Pd4Ni2Sn3 (space group Amm2) by GGA-PBEsol -> cell volume 284.0 Å³, number of formula units Z 2
rutile FeO2 by r²SCAN (remark: not the ground state; doubtful) -> unit cell volume (6 atoms) 51.17 Å³
cotunnite (PbCl2) (space group Pnma) by r²SCAN-L -> volume of the conventional unit cell 319.7 Å³, number of atoms in the cell 12
D022 Al3Ta by GGA-PBEsol -> cell volume (Z = 2) 124.7 Å³
ZnCuLiSi (space group #216) by GGA-PBE -> cell volume V 209.8 Å³, number of atoms in the cell 16
CaIn2I4 (space group C2/m) by PET-MAD-S 1.6 (machine-learned potential) -> conventional cell volume (Z = 2) 585.3 Å³
AlLuO3 (space group #74) by r²SCAN -> unit cell volume 198.4 Å³, number of formula units Z 4, volume per atom 9.920 Å³
BiZn2ScO6 (space group #146) by SevenNet-0 (machine-learned potential) -> volume of the conventional unit cell (hexagonal axes) 365.6 Å³, number of formula units Z 3